Computed values

Compound & Space group & Theory & Remark & Pugh ratio (K/G) & Speed of sound (longitudinal) [km s⁻¹] & Transverse acoustic velocity [km s⁻¹] & v$_m$ [km s⁻¹] & T$_{Debye}$ [K] & Lower limit of lattice thermal conductivity [W m-1 K-1] \\
\hline
rhombohedral MgPdO$_3$ & No. 161 & r²SCAN & - & 1.93 & 7.42 & 4.11 & 4.57 & 625 & 1.8 \\
trigonal AgPt$_2$S$_3$ & No. 164 & r²SCAN & - & 2.90 & 3.42 & 1.66 & 1.87 & 209 & 0.53 \\
monoclinic MgNi$_3$(P$_2$O$_7$)$_2$ & No. 14 & r2SCAN+U & - & 2.03 & 7.03 & 3.83 & 4.28 & 582 & 1.7 \\
trigonal NiVAsO$_6$ & No. 163 & r2SCAN+U & - & 2.07 & 7.22 & 3.92 & 4.37 & 607 & 1.8 \\
monoclinic Ca$_2$MgMoO$_6$ & No. 14 & r²SCAN & - & 1.74 & 7.83 & 4.47 & 4.97 & 655 & 1.8 \\
Mg4Ir2In5 & P2/m & r²SCAN & metallic, and in good metals electrons carry most of the heat & 2.39 & 3.45 & 1.79 & 2.00 & 217 & 0.52 \\
RhSnF6 & P-1 & r²SCAN & - & 1.49 & 3.32 & 1.97 & 2.19 & 271 & 0.70 \\
MnFe2Ti3(PO4)6 & P1 & r2SCAN+U & - & 2.73 & 7.59 & 3.77 & 4.23 & 545 & 1.6 \\
cubic AgCr$_4$SnSe$_8$ & No. 216 & r²SCAN & metallic, and in good metals electrons carry most of the heat & 3.17 & 4.14 & 1.95 & 2.20 & 231 & 0.56 \\
triclinic Mn$_2$FeV$_3$(PO$_4$)$_6$ & No. 1 & r2SCAN+U & - & 2.48 & 8.13 & 4.16 & 4.66 & 603 & 1.7 \\
tetragonal Ag$_6$GaSn & No. 123 & r²SCAN & metallic, and in good metals electrons carry most of the heat & 4.40 & 3.52 & 1.47 & 1.66 & 189 & 0.52 \\
orthorhombic ZnRhSnS$_4$ & No. 74 & r²SCAN & metallic, and in good metals electrons carry most of the heat & 2.78 & 4.98 & 2.46 & 2.76 & 305 & 0.76 \\